Simulation summary

Sr4NiO6 (R-3c, no. 167); r2SCAN+U shifted to the HSE06 gap; n(0): 2.16; high-frequency dielectric constant: 4.66; optical constant n at 589 nm: 2.33; optical birefringence (λ → ∞): 0.016; birefringence at a wavelength of 589 nm: 0.023; Abbe coefficient: 6.7
ZnBeSe2 (P-4m2); r2SCAN+rVV10; enthalpy of formation: -0.9 eV/atom
Y0.9La0.1NbO4 (C2/c, no. 15), random-alloy phase; r2SCAN; enthalpy of formation: -3.5 eV/atom
In0.625Al0.375As0.5P0.5/Ga0.25In0.75P heterojunction, strained to InP (001); HSE06+SOC; CBO (Ga0.25In0.75P relative to In0.625Al0.375As0.5P0.5): -0.228 eV; VBO (In0.625Al0.375As0.5P0.5 relative to Ga0.25In0.75P): -0.016 eV; theoretical band gap of In0.625Al0.375As0.5P0.5: 1.581 eV; theoretical band gap of Ga0.25In0.75P: 1.337 eV
C15H15NO8 (P-1, no. 2), N monovacancy (VN); r2SCAN+rVV10 with HSE06 band edges; ZPL (h⁺ capture at q = -1): 2.92 eV; reorganization energy for hole capture by the q = -1 defect: 0.39 eV; average phonon energy ⟨ħω⟩ for hole trapping at a defect of charge -1: 98 meV; classical energy barrier for hole capture by multiphonon emission at charge -1: 4.14 eV; luminescence band maximum for radiative capture of a hole by the defect with charge -1: 2.54 eV; spectral width of the emission at room temperature (h⁺ capture, initial q = -1): 0.47 eV
La2Pd2Si (C2/c, no. 15); r2SCAN; principal EFG component V_zz at the La site: 8.57 ×10²¹ V/m²; asymmetry parameter η of the La EFG tensor: 0.61; La NQCC (absolute value): 42.7 MHz; max. NQR freq. (La): 8.78 MHz; principal EFG component V_zz at the Pd site: 22.2 ×10²¹ V/m²; asymmetry parameter η of the Pd EFG tensor: 0.09
Y2MgFe (P4/mmm, no. 123); r2SCAN; mean atomic spin moment of iron including its induced spin density: 1.81 Bohr magnetons
spinel ZnCr2Se4, double counting: fixed, bands: pbesol, kelvin: 600; PBEsol+DMFT at 600 K with a fixed double counting; DMFT magnetic-ion character of the band-edge states (lesser of the two edge values, 0 if there is no gap or a broad band defines it): 16 %
MgAl2 (P6_3/mmc, no. 194); r2SCAN; real part of the dielectric function at 633 nm: -39; imaginary permittivity ε″ at 633 nm: 24
CdSe0.1875S0.8125/CdSe0.5625S0.4375 heterojunction, strained to Hg0.6875Zn0.3125Se (001); HSE06+SOC; CBO (CdSe0.5625S0.4375 relative to CdSe0.1875S0.8125): -0.0514 eV; VBO (CdSe0.1875S0.8125 relative to CdSe0.5625S0.4375): -0.165 eV; theoretical band gap of CdSe0.1875S0.8125: 1.86 eV; theoretical band gap of CdSe0.5625S0.4375: 1.64 eV
La6Sb2Se3S (C2/m, no. 12); HSE06; theoretical band gap: 0.0 eV
PrNiC2 (Amm2, no. 38); r2SCAN; PDOS(E_F) of praseodymium 5d orbitals per eV per atom of Pr: 0.76; PDOS(E_F) of nickel 3d orbitals per eV per atom of Ni: 0.39; PDOS(E_F) of carbon 2p orbitals per eV per atom of C: 0.18
Li8SrCd4 (I4/mmm); r2SCAN; cadmium 4d occupation number per atom: 10; occupied Cd 4d band centre relative to E_F: -8.99 eV
TlSnSbO6 (P4_2nm, no. 102); r2SCAN; in-plane (ab) electron effective mass: 0.18 m₀; electron effective mass along [001]: 0.16 m₀
TlIn(CO3)2 (C2/c, no. 15); r2SCAN; elastic constant C44: 4.2 GPa; elastic constant C55: 8.0 GPa; elastic constant C66: 61.8 GPa; elastic constant C15: 8.5 GPa; elastic constant C25: -5.6 GPa; elastic constant C35: 6.2 GPa
ScZrV2Sb2 (I4mm, no. 107); PET-OMAD-S (machine-learned potential); lowest zone-centre optic mode frequency (negative when imaginary): 82.92 cm^-1
BaNiBiAs (P4/nmm); r2SCAN+rVV10; product of resistivity and electron mean free path along the least favourable axis: 114 ×10⁻¹⁶ Ω m²
Ni5InP (P4/mmm), neutral Ni vacancy (12-fold site), 28-atom cell; r2SCAN; average displacement of first-nearest-neighbor atoms away from the defect site: -0.010 Å; greatest distance moved by any host atom: 0.111 Å
KNaMoF6 (P-31c, no. 163); HSE06; theoretical band gap: 2.3 eV
NaI3O8 (P-4, no. 81); r2SCAN; high-frequency dielectric constant: 3.75; lattice contribution to the permittivity ε_latt: 10.4; refr. index: 1.94; linear birefringence: 0.172; optical reflectivity at photon energies below E_g: 0.102; α_e: 21.9 Å³ per formula unit
interface between IrSn and InP (110); r2SCAN with HSE06 band edges (remark: this method failed its lab check); E_c − E_F at the interface: 0.49 eV; E_F − E_v at the interface: 0.84 eV
NiCuAuZn (F-43m, no. 216); r2SCAN; real part of the dielectric function at 633 nm: -3.7; imaginary permittivity ε″ at 633 nm: 17
MnAlO3(OH) (Pm, no. 6); HSE06; theoretical band gap: 3.1 eV
YOs2Si2 (I4/mmm, no. 139); r2SCAN; G-modulus: 92.4 GPa; modulus of elasticity: 236 GPa; Poisson ratio: 0.28; ρ_calc: 10.5 g/cc; B: 176 GPa; universal anisotropic index: 0.15